| Crystal | Space group | System | Functional | Log10 of the free electrons per cm³ at 300 K |
|---|---|---|---|---|
| trigonal ordered Ga0.5Al0.5N | P3m1, No. 156 | density: 18, kelvin: 300, masses: electron 0.25 hole 2.75 | py-sc-fermi | 17.6 |